Calculated properties

Q: What does r2SCAN+rVV10 give for MgC2 (magnesium dicarbide) (P42/mnm)?
A: The unit-cell volume is 75.51 Å³ and the number of formula units Z is 2.

Q: What does SevenNet-l3i5 (machine-learned potential) give for RbV2O5 (Pmmn)?
A: The unit-cell volume is 267.4 Å³, the number of atoms in the cell is 16 and the volume per atom is 16.71 Å³.

Q: What does r²SCAN give for ordered Zr2Sn0.75Ge0.25 (I4mm)?
A: The unit-cell volume (24 atoms) is 535.5 Å³.

Task: estimate the GGA-PBEsol result for 2H-AuAlO2.
Answer: unit-cell volume 88.71 Å³, number of formula units Z 2 and volume per atom 11.09 Å³

Task: estimate the r2SCAN+U result for Li3FeIn2O6 (C2/m).
Answer: unit-cell volume 248.4 Å³ and number of atoms in the cell 24

Task: estimate the r²SCAN result for Pt2NiGa (I4/mmm).
Answer: unit-cell volume (Z = 2) 110.5 Å³

Q: What does r²SCAN give for Sc2WN4 (Fddd)?
A: The unit-cell volume (56 atoms) is 724.6 Å³.

Task: estimate the r²SCAN result for LaIrAs (I41md).
Answer: unit-cell volume (12 atoms) 266.0 Å³

Task: estimate the optB88-vdW result for Ag2Al (I4/mmm).
Answer: unit-cell volume (Z = 2) 100.9 Å³

Q: What does MACE-MPA-0 (machine-learned potential) give for BaSnZr2O6 (Pmm2)?
A: The unit-cell volume (Z = 1) is 153.7 Å³.

Q: What does r2SCAN+U+rVV10 give for KSrVCl6 (P-31c)?
A: The unit-cell volume is 521.3 Å³ and the number of formula units Z is 2.

Task: estimate the optB88-vdW result for SnGe5Si2 (R3m).
Answer: unit-cell volume (hexagonal axes) 593.8 Å³ and number of formula units Z 3

Q: What does r²SCAN give for CaMg2InN3 (P3m1)?
A: The unit-cell volume (14 atoms) is 192.6 Å³.

Task: estimate the r²SCAN result for brownmillerite Sr2In2O5 (Ima2).
Answer: unit-cell volume 561.6 Å³ and number of formula units Z 4

Q: What does r2SCAN+rVV10 give for TlSbF6 (R-3m)?
A: The unit-cell volume (hexagonal axes) is 384.5 Å³ and the number of formula units Z is 3.

Task: estimate the vdW-DF2 result for La2Ga2TeSe3 (Pm).
Answer: unit-cell volume (8 atoms) 238.1 Å³